Simulation summary

crystal  space group  system  functional  result  observed
silica (SiO2)  C2  uniaxial strain ∥ [100]: -1.5%  DFT-r2SCAN  minimum optical phonon frequency ω_min at the Γ point (imaginary modes negative) 44.83 1/cm; ⟨ε∞⟩ 1.979; directionally averaged long-wavelength refractive index 1.407  unstrained SiO2 (amorphous, fused quartz): refractive index 1.46 (visible); unstrained SiO2 (phase not stated): electronic permittivity 2.3 (from n squared)
Ga3AsSe3  Cm  -  r2SCAN+rVV10  net magnetization 0.0 μB/atom  -
IrNbSi  F-43m  same cell size and shape as NbIrGe  PET-OMat-S (machine-learned potential)  polycrystalline longitudinal elastic wave velocity vl 5.649 km s⁻¹; polycrystalline transverse sound velocity 3.003 km s⁻¹; θD from elastic constants 379.1 K  -
Al2Cu2PdIrTi2  P-4m2  -  DFT-r2SCAN  Ti 3d projected DOS at the Fermi level (states/eV per Ti atom) 1.24; Ir 5d projected DOS at the Fermi level (states/eV per Ir atom) 0.41; Pd 4d projected DOS at the Fermi level (states/eV per Pd atom) 0.12; Cu 3d projected DOS at the Fermi level (states/eV per Cu atom) 0.25; Al 3p projected DOS at the Fermi level (states/eV per Al atom) 0.33  -